crystal  symmetry  theory  result
InAsF6  R-3  r2SCAN  centroid of the In-projected phonon DOS 44 cm^-1; centroid of the As-projected phonon DOS 341 cm^-1; centroid of the F-projected phonon DOS 333 cm^-1
Sm2SiO4Te  Pbcm  r2SCAN  centroid of the Sm-projected phonon DOS 123 cm^-1; centroid of the Si-projected phonon DOS 576 cm^-1; centroid of the O-projected phonon DOS 470 cm^-1; centroid of the Te-projected phonon DOS 110 cm^-1
Ba2ScAlSe5  Cmc21  r2SCAN+rVV10  centroid of the Ba-projected phonon DOS 89 cm^-1; centroid of the Sc-projected phonon DOS 195 cm^-1; centroid of the Al-projected phonon DOS 300 cm^-1; centroid of the Se-projected phonon DOS 133 cm^-1
orthorhombic PdS2  -  r2SCAN+rVV10  mean phonon frequency 245 cm^-1; Debye temperature from the mean lattice vibrational frequency 470 K; maximum phonon gap 67 cm^-1; zero-point energy (ZPE) 45.5 meV per atom; specific heat at constant volume at 298 K 0.383 J g⁻¹ K⁻¹
GaNaCl4  P2_12_12_1  r2SCAN+rVV10  centroid of the Na-projected phonon DOS 120 cm^-1; centroid of the Ga-projected phonon DOS 196 cm^-1; centroid of the Cl-projected phonon DOS 171 cm^-1
RuAlBa2O6  Fm-3m  r2SCAN  centroid of the Ba-projected phonon DOS 131 cm^-1; centroid of the Al-projected phonon DOS 315 cm^-1; centroid of the Ru-projected phonon DOS 264 cm^-1; centroid of the O-projected phonon DOS 402 cm^-1
Hf3Si2  P4/mbm  r2SCAN  centroid of the Hf-projected phonon DOS 127 cm^-1; centroid of the Si-projected phonon DOS 325 cm^-1
Ni2GaO4  Fd-3m  r2SCAN+U  mean phonon frequency 345 cm^-1; Debye temperature from the mean lattice vibrational frequency 663 K; maximum phonon gap 34 cm^-1; zero-point energy (ZPE) 64.2 meV per atom; specific heat at constant volume at 298 K 0.544 J g⁻¹ K⁻¹